Formula  Symmetry  Theory  Result
Co₃Ir₂  R3̄m  DFT (r2SCAN)  imaginary dielectric function ε_2 (interband only) at 3 eV 18; imaginary dielectric function ε_2 (interband only) at 5 eV 6.3
MgHgSe₂  Pmn2₁  HSE06 with spin–orbit coupling  undoped Seebeck coefficient at 900 K in the density-of-states scattering model -720 μV K⁻¹
CaPd₂P₂  P4/mmm  DFT (r2SCAN)  CIELAB lightness 71; a* coordinate in CIELAB color space -3; b* value 5; metric chroma C*_ab 6
Ti₆MnP₂  P6̄2m  DFT (r2SCAN)  calculated band gap 0.00 eV
Mg₃Te₂Se  Cc  r2SCAN+rVV10  shortest Mg–Se distance 2.58 Å; shortest Mg–Te distance 2.77 Å
MnTa2NbS8  Pmm2  r2SCAN+rVV10  normalized volume derivative of the magnetic moment, (V/M)(dM/dV) 0.76; bulk modulus under hydrostatic loading 38.0 GPa
SrAuP  I4̄m2  DFT (r2SCAN)  lattice constant a 4.319 Å; c lattice constant 14.98 Å; ρ 7.500 g/cm^3; mean distance to the closest neighbouring atom 2.696 Å; mean Sr–neighbor distance (12 nearest neighbors) 3.301 Å
RbLaPuCl₆  P3̄1c  r2SCAN+rVV10 shifted to the HSE06 gap  calculated optical absorption onset relative to E_g 0.00 eV; direct absorption onset at α = 10 μm⁻¹ 1.73 eV; linear absorption coefficient (direct transitions, 589 nm) 5.9 per μm; photovoltaic efficiency limit of a 0.5 μm film from direct optical transitions 27.8 %